Q: What does r2SCAN+rVV10 give for CsKSn2I6 [R3]?
A: The total magnetic moment is 0.00 μB per formula unit.

Q: What does r²SCAN give for Ca2RuGe2 [#12]?
A: The total magnetic moment is 0.00 μB per formula unit.

Q: What does r2SCAN+rVV10 give for TaRuP [#62]?
A: The total magnetic moment is 0.00 μB per formula unit.

Task: estimate the r²SCAN result for Mg5Rh(CN2)6 [#12].
Answer: total magnetic moment 0.00 μB per formula unit

Task: estimate the PBEsol result for SmCoGe [P4/nmm] (remark: other calculations of this phase find no net moment).
Answer: total magnetic moment 6.10 μB per formula unit

Q: What does r²SCAN give for NbWOsB [#36]?
A: The total magnetic moment is 0.00 μB per formula unit.

Task: estimate the r²SCAN result for Mn3InO6 [#206].
Answer: total magnetic moment 0.00 μB per formula unit

Task: estimate the r2SCAN+rVV10 result for Cd3(BO3)2 [#2].
Answer: total magnetic moment 0.00 μB per formula unit

Q: What does r2SCAN+U give for SrCo2OsO6 [#163] (remark: the magnetic order is undecided)?
A: The total magnetic moment is 4.0 μB per formula unit.

Q: What does HSEsol give for AgAlTe2 [I-42d]?
A: The total magnetic moment is 0.00 μB per formula unit.

Task: estimate the revPBE result for In2MnTiTe4 [#121].
Answer: total magnetic moment 0.00 μB per formula unit

Q: What does r²SCAN give for PdPtSi [#62]?
A: The total magnetic moment is 0.00 μB per formula unit.

Task: estimate the r²SCAN result for MgZr6In [#225].
Answer: total magnetic moment 0.00 μB per formula unit

Task: estimate the r²SCAN result for CuTa3O8 [#14].
Answer: total magnetic moment 0.00 μB per formula unit

Q: What does r2SCAN+rVV10 give for PbThF6 [#187]?
A: The total magnetic moment is 0.00 μB per formula unit.

Task: estimate the r2SCAN+D4 result for AgAuF8 [#2].
Answer: total magnetic moment 0.00 μB per formula unit

Task: estimate the r²SCAN result for Ti2Cu [#139].
Answer: total magnetic moment 0.00 μB per formula unit

Q: What does r2SCAN+rVV10 give for RbMgZrSe3 [#11]?
A: The total magnetic moment is 0.00 μB per formula unit.

Task: estimate the r2SCAN+rVV10 result for Bi4MgS7 [P-3m1].
Answer: total magnetic moment 0.00 μB per formula unit

Q: What does r²SCAN give for Ba3Pd2S [#194]?
A: The total magnetic moment is 0.00 μB per formula unit.

Q: What does r2SCAN+U+rVV10 give for VO2Te [#12]?
A: The total magnetic moment is 1.09 μB per formula unit.

Task: estimate the PBE result for SrAuSb [#187].
Answer: total magnetic moment 0.00 μB per formula unit

Q: What does r²SCAN give for Yb2Al3Sn3 [#65]?
A: The total magnetic moment is 0.00 μB per formula unit.

Task: estimate the r²SCAN result for NiZnSi [P4/nmm].
Answer: total magnetic moment 0.00 μB per formula unit

Task: estimate the LDA (VWN) result for Ti3RuAg4 [#123] (remark: another spin order may be lower).
Answer: total magnetic moment 0.57 μB per formula unit

Q: What does PBEsol give for CrCo4 [#87] (remark: doubtful)?
A: The total magnetic moment is 3.44 μB per formula unit.

Q: What does r²SCAN give for Y2Pt3Si [#4]?
A: The total magnetic moment is 0.00 μB per formula unit.

Task: estimate the PBEsol result for NbCr2RuC2 [#99] (remark: another spin order may be lower).
Answer: total magnetic moment 0.62 μB per formula unit

Q: What does RPBE give for TiTaO4 [#65]?
A: The total magnetic moment is 0.82 μB per formula unit.

Task: estimate the r2SCAN+rVV10 result for GeClF3 [#36].
Answer: total magnetic moment 0.00 μB per formula unit

Task: estimate the r2SCAN+rVV10 result for KInTe2 [#166].
Answer: total magnetic moment 0.00 μB per formula unit

Q: What does rVV10 give for molysite (FeCl3) [#148] (remark: not the ground state)?
A: The total magnetic moment is 5.00 μB per formula unit.